Simulation summary

Calculations on diarsenic trioxide (As2O3) (Fmm2) with r2SCAN+D4 yield a magnetic moment of 0.0 μ_B/atom.
Calculations on V4ReAs4 (I4/m) with DFT-r2SCAN yield a magnetic moment of 0.0 μ_B/atom.
With r2SCAN+U, we obtain for AlGeMoO6 (Cmmm) a magnetic moment of 0.0 μ_B/atom.
Calculations on Ba3In2O5Cl2 (I4/mmm) with DFT-r2SCAN yield a magnetic moment of 0.0 μ_B/atom.
With DFT-PBEsol, we obtain for NiAgRh2 (I4/mmm) a magnetic moment of 0.3 μ_B/atom.
With DFT-r2SCAN, we obtain for KLaTcO4 (Cmcm) a magnetic moment of 0.0 μ_B/atom.
Calculations on LiMn2As2 (I4/mmm) with DFT-r2SCAN yield a magnetic moment of 0.0 μ_B/atom.
With DFT-r2SCAN, we obtain for ZnWO4 (F-43m) a magnetic moment of 0.0 μ_B/atom.
With DFT-PBEsol, we obtain for YBC (Cmcm) a magnetic moment of 0.0 μ_B/atom.
Calculations on CeCo2Ni2Si (Cmmm) with DFT-r2SCAN yield a magnetic moment of 0.0 μ_B/atom.
Calculations on LiNiZnGe (F-43m) with DFT-r2SCAN yield a magnetic moment of 0.0 μ_B/atom.
With DFT-r2SCAN, we obtain for LiBi2O5 (C2/c) a magnetic moment of 0.0 μ_B/atom.
With DFT-r2SCAN, we obtain for ZrPd2Au (I4/mmm) a magnetic moment of 0.0 μ_B/atom.
Calculations on Ra2Pd2AuTl (Cm) with DFT-r2SCAN yield a magnetic moment of 0.0 μ_B/atom.
With r2SCAN+rVV10, we obtain for RuPo2 (Pnnm) a magnetic moment of 0.0 μ_B/atom.
With optB86b-vdW, we obtain for IrSbTe (P213) a magnetic moment of 0.0 μ_B/atom.
Calculations on CdInGaS4 (R3m) with HSE06+D3 yield a magnetic moment of 0.0 μ_B/atom.
Calculations on CsK2LiSe4 (I4/mcm) with DFT-r2SCAN yield a magnetic moment of 0.0 μ_B/atom.
Calculations on Cu2CdGeTe4 (I-42m) with DFT-r2SCAN yield a magnetic moment of 0.0 μ_B/atom.
With DFT-HSE06, we obtain for SrAlPbH (P3m1) a magnetic moment of 0.0 μ_B/atom.
With DFT-PBE, we obtain for MnCoAs (P-62m) a magnetic moment of 1.1 μ_B/atom.
Calculations on tin(II) bromide iodide (SnIBr) (Pnma) with optB86b-vdW yield a magnetic moment of 0.0 μ_B/atom.
Calculations on Na3Pu2F12 (P1) with DFT-r2SCAN (remark: the magnetic order is undecided) yield a magnetic moment of 0.4 μ_B/atom.
Calculations on SrAu2SnS4 (I222) with vdW-DF-cx yield a magnetic moment of 0.0 μ_B/atom.
Calculations on KMo3O9 (C2/m) with r2SCAN+U yield a magnetic moment of 0.0 μ_B/atom.
With DFT-PBEsol, we obtain for Nb2TcAl (Fm-3m) a magnetic moment of 0.0 μ_B/atom.
With DFT-r2SCAN, we obtain for Ba3Nb2Mo2O12 (P4/mmm) a magnetic moment of 0.0 μ_B/atom.
With r2SCAN+U+rVV10, we obtain for RbFeCl4 (R-3m) a magnetic moment of 0.0 μ_B/atom.
Calculations on NaAu(IO3)4 (P1) with DFT-PBE yield a magnetic moment of 0.0 μ_B/atom.
With DFT-PBE, we obtain for potassium tetrafluoromanganate(III) (KMnF4) (P21/c) a magnetic moment of 0.7 μ_B/atom.
With DFT-r2SCAN, we obtain for CuNI (C2/m) a magnetic moment of 0.0 μ_B/atom.
Calculations on LiSrB3S6 (Cc) with DFT-r2SCAN yield a magnetic moment of 0.0 μ_B/atom.